When orthorhombic PtInTe in Pca2_1 is calculated with DFT-r2SCAN, the energy above the convex hull is 110 meV atom⁻¹, the cohesive energy per atom is 3.89 eV per atom, the DOS at the Fermi level is 0.58 per eV per atom, the bare electronic specific heat coefficient γ is 4.14 mJ/(mol K²), the crystallographic density D_x is 10.28 g/cm³ and the formation energy per atom including spin-orbit coupling is -0.415 eV per atom.